K2O2 (space group Cmce, #64), p-type carriers
functional: HSE06+SOC
remark: The holes are so heavy that they may hop rather than move in bands, which the calculation assumes
S (900 K, doping 1e+18 cm⁻³): 895 μV K⁻¹
S (900 K, doping 1e+19 cm⁻³): 697 μV K⁻¹
S (900 K, doping 1e+20 cm⁻³): 498 μV K⁻¹
S (900 K, doping 1e+21 cm⁻³): 302 μV K⁻¹